[r2SCAN] IrO₄Rb (space group C2/c): hole mass (along c) = 0.78 m_e, hole mass (along b) = 18 m_e, hole mass (normal to the bc plane) = 31 m_e
[r2SCAN] GeK₂PbS₄Sn (space group Cm): formation energy = -0.80 eV/atom